Calculated properties

A neutral O monovacancy ($\mathrm{V_{O}}$) in La$_{3}$O$_{7}$Ta (space group P-1, no. 2) (2i, frac. coords. 0.06 0.98 0.25, μ_O at the O-rich limit) was studied in r2SCAN, where its formation energy before relaxation equals 6.75 eV and its total moment difference (final − initial) equals 0.0 Bohr magnetons.

A neutral Zn monovacancy ($\mathrm{V_{Zn}}$) in Mg$_{3}$Se$_{4}$Zn (space group P-43m, no. 215) (Zn-rich conditions) was studied in r²SCAN+rVV10, where its formation energy before relaxation equals 4.51 eV and its total moment difference (final − initial) equals 2 Bohr magnetons.

Within r2SCAN, a neutral O monovacancy ($\mathrm{V_{O}}$) in dicalcium hexaborate (space group P2$_{1}$/c, no. 14) (4e site (0.4, 0.12, 0.1), under O-rich conditions) is found to have a formation energy before relaxation of 6.98 eV and a total moment difference (final − initial) of 0.0 Bohr magnetons.

A neutral Sn monovacancy ($\mathrm{V_{Sn}}$) in Ru$_{3}$Sn$_{7}$ (space group Im-3m, no. 229) (at (0.16, 0.16, 0.16), Wyckoff 16f, μ_Sn at the Sn-rich limit) was studied in r2SCAN, where its formation energy before relaxation equals 2.68 eV and its total moment difference (final − initial) equals 0.0 Bohr magnetons.

A neutral Ba vacancy in Ba6Sr2Mg (space group C2/m) (site 4i at 0.28 0 0.18, Ba-rich) was studied in r2SCAN, where its formation energy before relaxation equals 2.25 eV and its total moment difference (final − initial) equals 2.4 Bohr magnetons.

Within r2SCAN, a neutral Sr monovacancy ($\mathrm{V_{Sr}}$) in AgMg$_{2}$Sr (space group Cmcm, no. 63) (Sr-rich conditions) is found to have a formation energy before relaxation of 2.21 eV and a total moment difference (final − initial) of 0.0 Bohr magnetons.

A neutral Al monovacancy ($\mathrm{V_{Al}}$) in 211 MAX phase AlCTa$_{2}$ (Al-rich conditions) was studied in r2SCAN, where its formation energy before relaxation equals 3.09 eV and its total moment difference (final − initial) equals 0.0 Bohr magnetons.

Within r²SCAN+rVV10, a neutral Te monovacancy ($\mathrm{V_{Te}}$) in AuSnTe (space group P2$_{1}$3, no. 198) (Te-rich conditions) is found to have a formation energy before relaxation of 1.71 eV.

A neutral Cu monovacancy ($\mathrm{V_{Cu}}$) in CuSb$_{2}$Y (space group P4/nmm, no. 129) (Cu-rich conditions) was studied in r2SCAN, where its formation energy before relaxation equals 0.30 eV and its total moment difference (final − initial) equals 0.0 Bohr magnetons.

A neutral Se monovacancy ($\mathrm{V_{Se}}$) in Hg$_{5}$SSe$_{4}$ (space group R3m, no. 160) (3a position, fractional coordinates 0, 0, 0.15, selenium-rich environment) was studied in r²SCAN+rVV10 (remark: ends as Hg on Se's site beside a vacancy of Hg), where its formation energy before relaxation equals 2.84 eV.

Within r2SCAN, a neutral O vacancy in CaAl2O4 (space group P63) (site 6c at 0.12 0.38 0.51, O-rich) is found to have a formation energy before relaxation of 6.87 eV and a total moment difference (final − initial) of 0.0 Bohr magnetons.

Within r2SCAN, a neutral La vacancy in La5B2N6 (space group C2/m) (site 4i at 0.31 0 0.18, La-rich) is found to have a formation energy before relaxation of 7.83 eV.